DFT results

at 0 K, r²SCAN predicts that Li4O5W (space group No. 79) has a largest clamped Pockels coefficient r of 6.42 pm/V, a clamped n³r in the best direction of 46.2 pm/V and a largest clamped n³r over the permittivity along the field of 3.60 pm/V.
at 0 K, r²SCAN+rVV10 predicts that AgGaSiTe4 (space group I-4) has a largest clamped Pockels coefficient r of 7.08 pm/V, a largest clamped n³r of 213.7 pm/V and a clamped n³r over the permittivity along the field in the best direction of 18.57 pm/V.